## rhombohedral magnesium rhenium fluoride MgReF6 (R-3, #148)
r²SCAN results
mean Bader charge on magnesium atoms: 1.81 e
mean Bader charge on rhenium atoms: 2.59 e
mean Bader charge on fluorine atoms: -0.73 e

## hexagonal barium silver antimonide BaAgSb (P6_3/mmc, #194), at 300 K
r²SCAN+rVV10 results
κL ∥ a (within one 100 nm grain): 2.4 W/(m K)
κL ∥ b (within one 100 nm grain): 2.4 W/(m K)
phonon thermal conductivity in the c direction inside one 100 nm grain: 1.7 W/(m K)